Computed values

| Crystal | Symmetry | Functional | Magnetization M [Bohr magnetons per atom] |
|---|---|---|---|
| VCr2Mn | F-43m | r2SCAN | 0.01 |